When K3Ba2NpSe6 (space group C2/m) is calculated with r2SCAN+rVV10, the mean atomic volume is 33.2 Å^3/atom.
We ran PBEsol on Hf3In (space group P63/mmc, hexagonal) and found that its reflectance (589 nm) is 48.71 %, its refractive index at a wavelength of 589 nm is 2.869, its refractive index at a wavelength of 193 nm is 1.632, its imaginary refractive index (193 nm) is 1.975 and its lowest zone-centre optic mode frequency (negative when imaginary) is 74.03 cm^-1.
We ran r²SCAN on VW5Cr4 (space group P4/mmm, tetragonal) and found that its average V Bader charge is 0.76 e, its average W Bader charge is -0.35 e and its average Cr Bader charge is 0.24 e.
We ran r²SCAN on Sc3RhZn2 (space group Cmmm) and found that its density of states at the Fermi level is 0.58 per eV per atom.
We ran r2SCAN with HSE06 band edges on a Zn monovacancy in Zn3BeO4 (space group Pmn21, orthorhombic) (2a position (0, 0.15, 0), optimal growth conditions for forming this defect) and found that its formation energy in the +2 charge state with the Fermi level at the valence band maximum is 3.51 eV, its formation energy in the +1 charge state with the Fermi level at the valence band maximum is 4.15 eV, its formation energy in the 0 charge state with the Fermi level at the valence band maximum is 4.74 eV, its formation energy in the -1 charge state with the Fermi level at the valence band maximum is 4.91 eV and its formation energy in the -2 charge state with the Fermi level at the valence band maximum is 6.58 eV.
We ran r²SCAN on Al2SbO6 (space group P42/mnm, tetragonal) and found that its net spin moment is 0.10 Bohr magnetons per atom.
When the (0001) Ba3ZnO4 surface (space group R-3c, rhombohedral) (a half-occupied layer of O termination above Ba3ZnO3) is calculated with r²SCAN, the surface energy is 0.46 J/m2.
We ran optB86b-vdW on BeSe2 (space group Pnnm) (at 6 GPa) and found that its mean atomic volume is 16.5 Å^3/atom.
We ran r2SCAN+U on RaLa2Mn2O7 (space group I4/mmm) and found that its calculated energy gap is 0.00 eV.
When Zn2Pt2SnO8 (space group Pnnm, orthorhombic) is calculated with HSEsol, the net spin moment is 0.00 Bohr magnetons per atom.
When Sr2PdAl (space group R3m) is calculated with PBEsol, the incompressibility is 24 GPa.
We ran r2SCAN+rVV10 on C4H7AgN2O3 (space group C2221, orthorhombic) and found that its incompressibility is 32 GPa.
When the (100) Hf2TiCrN4 surface (space group I-4m2, tetragonal) (slab thickness = 6.6 Å) is calculated with PBEsol+DMFT, the largest long-lived d-shell local moment in the paramagnetic state is 3.929 μ_B and the largest equal-time local magnetic moment of any d shell is 4.057 μ_B.
When BaSeAs2O8 (space group C2/m, monoclinic) is calculated with HSE06, the calculated energy gap is 3.46 eV.
When Ba2YNbO6 (space group Fm-3m, cubic) is calculated with r²SCAN, the O 2p PDOS per atom integrated over occupied states is 5.1 and the normalized first moment of the occupied O 2p projected density of states about the VBM is -1.66 eV.
When La6BiSb2As3 (space group C2/m) is calculated with r2SCAN+rVV10, the N(E_F) with SOC is 0.10 per eV per atom.